At the r2SCAN+rVV10 with HSE06 band edges level, Te$_\text{Cd}$ in trigonal ordered Mg$_{0.5}$Cd$_{0.5}$Te [P3m1] (growth conditions most conducive to defect formation) shows a formation energy with the Fermi level at midgap of 1.69 eV. According to r2SCAN+rVV10 with HSE06 band edges, As$_\text{Sn}$ in chalcopyrite SnCdAs$_2$ [I$\bar{4}$2d] (growth conditions most conducive to defect formation) has a formation energy with the Fermi level at midgap of 0.64 eV. At the r2SCAN with HSE06 band edges level, F on S's site in Ga4SnS7 [Pc] (site 2a at 0.36 0.42 0.69, in the growth that favours it most) (remark: further charges may be stable) shows a formation energy with the Fermi level at midgap of 0.83 eV. At the r2SCAN+rVV10 with HSE06 band edges level, Sn$_\text{In}$ in tetragonal In$_3$AgP$_2$Se$_2$ [P$\bar{4}$m2] (1d site at (0, 0, 0.5), at the chemical potential limit giving the lowest defect formation energy) shows a formation energy with the Fermi level at midgap of 0.43 eV. According to r2SCAN with HSE06 band edges, O vacancy in TiSnO4 [Cmmm] (site 4j at 0 0.19 0.5, in the growth that favours it most) (remark: further charges may be stable; By its imaginary polar vibration the perfect crystal would distort at 0 K, and these numbers are for the undistorted form) has a formation energy with the Fermi level at midgap of -0.60 eV. At the r2SCAN with HSE06 band edges level, Si$_\text{Ga}$ in orthorhombic Ga$_2$Ru [Fddd] (growth conditions most conducive to defect formation) shows a formation energy with the Fermi level at midgap of 0.49 eV. According to r2SCAN+rVV10 with HSE06 band edges, V$_\text{As}$ in rhombohedral In$_4$CdAs$_4$Se [R3m] (Wyck. 3a, frac. coords. 0 0 0.05, most defect-favoring growth limit) (remark: further charges may be stable) has a formation energy with the Fermi level at midgap of 1.51 eV. According to r2SCAN+rVV10 with HSE06 band edges, F$_\text{S}$ in monoclinic HgCu$_2$SiTe$_3$S [Cm] (growth conditions most conducive to defect formation) (remark: further charges may be stable) has a formation energy with the Fermi level at midgap of 1.47 eV. At the r2SCAN with HSE06 band edges level, v$_\text{V}$ in ε-V$_4$Ag$_2$O$_{11}$ (4i, frac. coords. 0.15 0 0.15, atomic μ fixed by the host's decomposition phases) (remark: further charges may be stable) shows a formation energy with the Fermi level at midgap of 4.04 eV. At the r2SCAN with HSE06 band edges level, K$_\text{Ba}$ in triclinic Ba$_3$Nb$_2$O$_{18}$P$_4$ [P$\bar{1}$] (2i site at (0.51, 0.77, 0.41), under the growth conditions most favorable for the defect) (remark: further charges may be stable) shows a formation energy with the Fermi level at midgap of 0.36 eV. According to r2SCAN+rVV10 with HSE06 band edges, O$_\text{Cl}$ in triclinic C$_3$H$_4$BN$_2$Cl$_3$ [P$\bar{1}$] (2i, frac. coords. 0.26 0.25 0.94, atomic μ fixed by the host's decomposition phases) has a formation energy with the Fermi level at midgap of 1.27 eV. According to r2SCAN with HSE06 band edges, V$_\text{Sc}$ in orthorhombic HfScCuS$_4$ [Imma] (growth conditions most conducive to defect formation) (remark: further charges may be stable) has a formation energy with the Fermi level at midgap of 2.30 eV.